First-principles data

Ag3GeCl2F6 (C2/m); r2SCAN; mean Bader charge (Ag): 0.85 e; mean Bader charge (Ge): 2.79 e; mean Bader charge (Cl): -0.45 e; mean Bader charge (F): -0.74 e